r2SCAN meta-GGA predicts that K3NaOs2O9 (P63/mmc) has a formation energy relative to the convex hull of 0.0 meV per atom, a cohesion energy of 4.57 eV/atom, a density of states at the Fermi level of 0.13 per eV per atom, a bare electronic specific heat coefficient γ of 4.7 mJ/(mol K²), a mass per unit volume of 4.99 g/cc and a formation energy E_f calculated with spin–orbit coupling (SOC) of -1.543 eV/atom.
r2SCAN meta-GGA gives ScGaO3 (C2/c) a lattice vibrational entropy at 50 K of 3.5 J/(mol K), a lattice vibrational entropy at 100 K of 17.0 J/(mol K), a lattice vibrational entropy at 200 K of 52.5 J/(mol K), a lattice vibrational entropy at 298 K of 85.5 J/(mol K), a lattice vibrational entropy at 600 K of 159.0 J/(mol K) and a lattice vibrational entropy at 1000 K of 219.5 J/(mol K).
r2SCAN meta-GGA gives melt-quenched amorphous Zr67Ni26Al7 (remark: a learned potential made the glass) a density of states at the Fermi level of 0.95 per eV per atom and a bare electronic specific heat coefficient of 2.6 ×10⁻⁴ k_B/K per atom.
r2SCAN meta-GGA predicts that CoRh3Ir4 (C2/m) has a formation energy relative to the convex hull of 20 meV per atom, a cohesion energy of 6.20 eV/atom, a density of states at the Fermi level of 1.01 per eV per atom, a bare electronic specific heat coefficient γ of 18.96 mJ/(mol K²), a mass per unit volume of 17.22 g/cc and a formation energy E_f calculated with spin–orbit coupling (SOC) of -0.018 eV/atom.
r2SCAN meta-GGA gives Mn3CoP2 (Pmc21, orthorhombic) a formation energy relative to the convex hull of 17 meV per atom, a cohesion energy of 4.11 eV/atom, a density of states at the Fermi level of 0.10 per eV per atom, a bare electronic specific heat coefficient γ of 1.38 mJ/(mol K²) and a mass per unit volume of 6.70 g/cc.
r2SCAN meta-GGA gives Hf2Zr3Rh2 (C2/m, monoclinic) a formation energy relative to the convex hull of 70 meV per atom, a cohesion energy of 6.28 eV/atom, a density of states at the Fermi level of 1.18 per eV per atom, a bare electronic specific heat coefficient γ of 19.39 mJ/(mol K²), a mass per unit volume of 9.71 g/cc and a formation energy E_f calculated with spin–orbit coupling (SOC) of -0.474 eV/atom.
PBEsol+DMFT gives WTiC2 (Amm2, orthorhombic) an electronic specific heat coefficient C_el/T of 4.188 mJ/(mol K²).
PBEsol+DMFT gives ZrIrCoZn (F-43m, cubic) an electronic specific heat coefficient C_el/T of 2.204 mJ/(mol K²).